Calculations on YSeI [Pmmn, No. 59] (-3% biaxial strain in the (001) plane, other dimensions held) with rVV10 (remark: without LO-TO splitting) yield a highest Γ-point phonon frequency of 232 cm^-1.
Calculations on MgZn2S3 [Cmc21, No. 36] with r2SCAN (remark: without LO-TO splitting) yield a highest Γ-point phonon frequency of 353 cm^-1.
With SevenNet-0 (machine-learned potential), we obtain for Ca3Bi2 [P-3m1] (remark: without LO-TO splitting) a highest Γ-point phonon frequency of 139 cm^-1.
With r2SCANh, we obtain for La4Ga2O9 [P21/c] (remark: without LO-TO splitting) a highest Γ-point phonon frequency of 782 cm^-1.
With PBEsol, we obtain for NbMo [Pm-3m, No. 221] (-2% uniaxial strain along [110]) (remark: without LO-TO splitting) a highest Γ-point phonon frequency of 264 cm^-1.
Calculations on HgZn3Se3Te [P3m1] with r2SCAN (remark: without LO-TO splitting) yield a highest Γ-point phonon frequency of 223 cm^-1.
Calculations on CaBi2S4 [Pnma] with r2SCAN+rVV10 (remark: without LO-TO splitting) yield a highest Γ-point phonon frequency of 298 cm^-1.
Calculations on TiSi4C5 [P3m1, No. 156] with PBEsol (remark: without LO-TO splitting) yield a highest Γ-point phonon frequency of 879 cm^-1.
With vdW-DF2, we obtain for CSe [Pnma, No. 62] (at 0.5 GPa) (remark: doubtful: the cell may not be fully relaxed; without LO-TO splitting) a highest Γ-point phonon frequency of 992 cm^-1.
Calculations on Na3In(PO4)2 [C2/m, No. 12] with r2SCAN (remark: without LO-TO splitting) yield a highest Γ-point phonon frequency of 1170 cm^-1.
Calculations on MgPt2In [I4/mmm, No. 139] (-1.5% biaxial strain in the (001) plane) with HSE06 (remark: without LO-TO splitting) yield a highest Γ-point phonon frequency of 297 cm^-1.
With PBEsol, we obtain for ordered AlAs0.75Sb0.25 [Pmm2, No. 25] (at 6 GPa) (remark: without LO-TO splitting) a highest Γ-point phonon frequency of 399 cm^-1.